First-principles data

BeLa₂O₄ (Pnma), temperature: 300, grain: 20, mass of: La, mass: 88.9 | Boltzmann equation in the hybrid HSE06, with La's mass set to 88.9 | mean lattice thermal conductivity in grains of 20 nm at 300 K by the Boltzmann equation in HSE06, with one element's mass changed 2.08 W/(m K)